DFT results

We ran r²SCAN on YBS3 (P2_1/c, no. 14) and found that its second-order elastic constant C46 is 4.3 GPa. We ran r²SCAN+rVV10 shifted to the HSE06 gap on Na2Pb3S4 (C2/m, no. 12) and found that its static refractive index n(0) is 2.71, its ion-clamped dielectric constant is 7.36, its index of refraction at 589 nm is 3.14, its birefringence Δn at long wavelengths is 0.257, its birefringence at a wavelength of 589 nm is 0.351 and its lowest photon energy with direct absorption coefficient α_dir ≥ 1 μm⁻¹ is 2.18 eV. When PdSiTe4 (C2/m, no. 12) is calculated with r²SCAN+rVV10, the Vzz at the Pd nucleus is -1.75 ×10²¹ V/m², the ηQ(Pd) is 0.47, the magnitude of e²qQ/h at the Pd site is 28.0 MHz, the highest ν_NQR(Pd) is 8.06 MHz, the Vzz at the Si nucleus is -1.42 ×10²¹ V/m² and the ηQ(Si) is 0.14. We ran HSE on Tl3Mn2Br3Cl4 (Immm, no. 71) and found that its largest magnitude of the magnetisation integrated over one Mn-centred atomic sphere is 4.40 μB.